DFT results

r2SCAN+rVV10 run on Pnma CaMnO3(001) on Fm-3m CeO2(110) finished: separation work = 1.22 J m-2, closest atomic contact across the interface = 2.38 angstrom, dipole potential step across the interface = 0.94 eV
r2SCAN+rVV10 run on Mg3Sb2(10-11) on a La2O2S(0001) substrate finished: separation work = 0.719 J m-2, closest atomic contact across the interface = 1.97 angstrom, dipole potential step across the interface = 0.823 eV
r2SCAN+rVV10 run on interface between CoAl(110) and MoB2(01−12) finished: ideal work of separation (W_sep) = 3.44 J m-2, metal–substrate work of adhesion W_a (not exceeding 2σ_metal) = 3.44 J m-2, contact angle = 73 °, equilibrium interfacial distance d_0 = 1.73 angstrom
r2SCAN+rVV10 run on rhombohedral Ga2O3(01-12) on a GeAsSe(001) substrate finished: separation work = 0.53 J m-2, closest atomic contact across the interface = 2.74 angstrom, dipole potential step across the interface = 0.92 eV
r2SCAN+rVV10 run on Pm-3n Nb3Sn(111) on Pmn21 Ag3PS4(010) (remark: this method failed a lab check: work of separation) finished: separation work = 2.90 J m-2
r2SCAN+rVV10 run on NbP(103) on a Zr5Al3C(10-11) substrate finished: separation work = 3.14 J m-2, closest atomic contact across the interface = 1.84 angstrom, Φ(NbP) − Φ(Zr5Al3C) = 1.58 eV
r2SCAN+rVV10 run on Zn3P2(001) on a NaErS2(10-14) substrate finished: separation work = 0.811 J m-2, closest atomic contact across the interface = 2.34 angstrom, dipole potential step across the interface = 1.34 eV
r2SCAN+rVV10 run on LuNbO4(010) on a Si2N2O(110) substrate finished: separation work = 2.35 J m-2, closest atomic contact across the interface = 1.69 angstrom, dipole potential step across the interface = -1.21 eV
r2SCAN+rVV10 run on Ir(111) on a Ti2AlC(0001) substrate finished: separation work = 6.31 J m-2, closest atomic contact across the interface = 2.48 angstrom, Φ(Ir) − Φ(Ti2AlC) = 0.826 eV
r2SCAN+rVV10 run on interface between Ag(001) and SrMoO3(110) finished: ideal work of separation (W_sep) = 1.07 J m-2, metal–substrate work of adhesion W_a (not exceeding 2σ_metal) = 1.07 J m-2, contact angle = 100 °, equilibrium interfacial distance d_0 = 2.02 angstrom
r2SCAN+rVV10 run on interface between Pd(001) and CdF2(110) (remark: this method failed a lab check: a work of adhesion's change between two substrates) finished: ideal work of separation (W_sep) = 1.16 J m-2, metal–substrate work of adhesion W_a (not exceeding 2σ_metal) = 1.16 J m-2, contact angle = 116 °
r2SCAN+rVV10 run on AlAs(110) on a Sr4P2O(001) substrate finished: separation work = 0.82 J m-2, closest atomic contact across the interface = 2.22 angstrom, dipole potential step across the interface = 1.91 eV
r2SCAN+rVV10 run on Pnma Pd3B(001) on I4/mcm Mo2B(101) finished: separation work = 4.35 J m-2, closest atomic contact across the interface = 1.86 angstrom, Φ(Pd3B) − Φ(Mo2B) = 0.925 eV
r2SCAN+rVV10 run on Pm-3m SrHg(110) on P63mc GaN(11-20) (remark: this method failed a lab check: work of separation) finished: separation work = 1.33 J m-2
r2SCAN+rVV10 run on TiAl3(101) on an AcH2(111) substrate finished: separation work = 1.95 J m-2, closest atomic contact across the interface = 1.88 angstrom, Φ(TiAl3) − Φ(AcH2) = 2.15 eV
r2SCAN+rVV10 run on TeO2(110) on a HfSe2(0001) substrate finished: separation work = 0.206 J m-2, closest atomic contact across the interface = 3.28 angstrom, dipole potential step across the interface = 0.0274 eV
r2SCAN+rVV10 run on rhombohedral Ga2O3(01-12) on a GdTaO4(001) substrate finished: separation work = 2.62 J m-2, closest atomic contact across the interface = 1.83 angstrom, dipole potential step across the interface = -0.97 eV
r2SCAN+rVV10 run on interface between Cu3Au(111) and LaAlO3(10−14) (remark: this method failed a lab check: a work of adhesion's change between two substrates) finished: ideal work of separation (W_sep) = 1.12 J m-2, metal–substrate work of adhesion W_a (not exceeding 2σ_metal) = 1.12 J m-2, contact angle = 108 °
r2SCAN+rVV10 run on BaGeO3(001) on a BaS(100) substrate finished: separation work = 0.771 J m-2, closest atomic contact across the interface = 2.63 angstrom, dipole potential step across the interface = -0.904 eV
r2SCAN+rVV10 run on CoSi2(111) on a LaMg(111) substrate finished: separation work = 3.08 J m-2, closest atomic contact across the interface = 2.59 angstrom, Φ(CoSi2) − Φ(LaMg) = 2.74 eV
r2SCAN+rVV10 run on R-3m KPrS2(10-14) on R3m InGaZnO4(11-20) finished: separation work = 0.80 J m-2, closest atomic contact across the interface = 2.23 angstrom, dipole potential step across the interface = -0.45 eV
r2SCAN+rVV10 run on NiAl(110) on a hexagonal NbN(10-10) substrate finished: separation work = 2.18 J m-2, closest atomic contact across the interface = 1.91 angstrom, Φ(NiAl) − Φ(NbN) = -0.721 eV
r2SCAN+rVV10 run on AgAlS2(103) on a GeS(001) substrate finished: separation work = 0.49 J m-2, closest atomic contact across the interface = 2.24 angstrom, dipole potential step across the interface = 0.94 eV
r2SCAN+rVV10 run on Ag2SO4(011) on a CuInSe2(110) substrate finished: separation work = 0.804 J m-2, closest atomic contact across the interface = 2.14 angstrom, dipole potential step across the interface = 0.0661 eV